Simulation summary

When spinel Ga2MnO4 is calculated with PBEsol+U, the magnetic moment per formula unit is 0.00 μB.

We ran r2SCAN+rVV10 on Al5Se8 [P-4] (remark: the magnetic order is undecided) and found that its magnetic moment per formula unit is 1.00 μB.